According to DFT-r2SCAN, Ga1 Pd1 Sc1 (P63/mmc) has a unscreened plasma energy of free electrons of 5.17 eV, a least unscreened plasma energy over polarisations of 4.55 eV, a lowest plasmon of 13.47 eV, a plasmonic quality −ε1/ε2 at 633 nm of 0.14, a sunlight absorbed by an opaque piece of 43 % and a daylight through a 10 nm film of 33 %. At the DFT-r2SCAN level, Hf2 Pd3 Zr1 (P4/mmm) shows a unscreened plasma energy of free electrons of 4.93 eV, a least unscreened plasma energy over polarisations of 2.89 eV, a lowest plasmon of 11.88 eV, a plasmonic quality −ε1/ε2 at 633 nm of 0.78, a sunlight absorbed by an opaque piece of 36 % and a daylight through a 10 nm film of 44 %.